## spinel Y2MgS4 in Fd-3m, No. 227
r2SCAN shifted to the HSE06 gap results
direct absorption edge (α = 10 μm⁻¹): 3.89 eV
coefficient of direct absorption for 589 nm light: 0.00 per μm
ideal solar cell efficiency for a 0.5 μm thick absorber with direct absorption only: 1.3 %

## Fr2NaTbBr6 in Fm-3m
r2SCAN+rVV10 shifted to the HSE06 gap results
direct absorption edge (α = 10 μm⁻¹): 5.82 eV
coefficient of direct absorption for 589 nm light: 0.00 per μm
ideal solar cell efficiency for a 0.5 μm thick absorber with direct absorption only: 0.0 %

## CsAlO2 in Fd-3m, No. 227
r2SCAN shifted to the HSE06 gap results
direct absorption edge (α = 10 μm⁻¹): 6.82 eV
coefficient of direct absorption for 589 nm light: 0.00 per μm
ideal solar cell efficiency for a 0.5 μm thick absorber with direct absorption only: 0.0 %

## langbeinite-type Cs2Ca2Be3F12
r2SCAN shifted to the HSE06 gap results
direct absorption edge (α = 10 μm⁻¹): 10.46 eV
coefficient of direct absorption for 589 nm light: 0.00 per μm
ideal solar cell efficiency for a 0.5 μm thick absorber with direct absorption only: 0.0 %

## PoO2 in Fm-3m, No. 225
r2SCAN shifted to the HSE06 gap results
direct absorption edge (α = 10 μm⁻¹): 4.21 eV
coefficient of direct absorption for 589 nm light: 0.00 per μm
ideal solar cell efficiency for a 0.5 μm thick absorber with direct absorption only: 0.0 %

## Ca4Mg4Fe3H22 in P-43m, No. 215
r2SCAN shifted to the HSE06 gap results
direct absorption edge (α = 10 μm⁻¹): 5.72 eV
coefficient of direct absorption for 589 nm light: 0.00 per μm
ideal solar cell efficiency for a 0.5 μm thick absorber with direct absorption only: 0.0 %

## Fr2NaNdBr6 in Fm-3m
r2SCAN+rVV10 shifted to the HSE06 gap results
direct absorption edge (α = 10 μm⁻¹): 5.59 eV
coefficient of direct absorption for 589 nm light: 0.00 per μm
ideal solar cell efficiency for a 0.5 μm thick absorber with direct absorption only: 0.0 %

## K2CdPdF6 in Fm-3m, No. 225
r2SCAN shifted to the HSE06 gap results
direct absorption edge (α = 10 μm⁻¹): 4.05 eV
coefficient of direct absorption for 589 nm light: 0.00 per μm
ideal solar cell efficiency for a 0.5 μm thick absorber with direct absorption only: 0.6 %